DFT results

[rev-vdW-DF2] monoclinic ordered PbS₀.₂Te₀.₈ (010) surface [C2/m], 6.7-Å-thick slab: surface electron affinity = 4.3 eV
[HSE06] AgCoPO4 [P-1], (011) surface, ending in 2 O over AgCoP, from the bulk band edges: surface electron affinity = 4.0 eV
[HSE06] orthorhombic potassium strontium orthophosphate (KSrPO₄) [Pnma], (101) surface, top layer 2 O, then K, from the bulk band edges: surface electron affinity = -0.5 eV
[r2SCAN] rhombohedral La₂NiTiO₆ (112̄0) surface [R3̄], 11.1-Å-thick slab (remark: not the ground state): surface electron affinity = 3.4 eV
[HISS] orthorhombic Rb₃AuSn₄ (100) surface [Pmmn], 7.1-Å-thick slab: surface electron affinity = 1.9 eV
[r2SCAN+rVV10] tetragonal La₂Hf₂O₅Se₂ (101) surface [I4/mmm], 12.0-Å-thick slab: surface electron affinity = 2.1 eV
[r2SCAN+D3(BJ)-ATM] orthorhombic Zn₂AlNO₂ (100) surface [Cmc2₁], 14.2-Å-thick slab: surface electron affinity = 3.4 eV
[HSE06] tetragonal CdGa₂SnAs₄ (101) surface [I4̄2m], top layer a half-occupied layer of Cd, then As, from the bulk band edges: surface electron affinity = 4.3 eV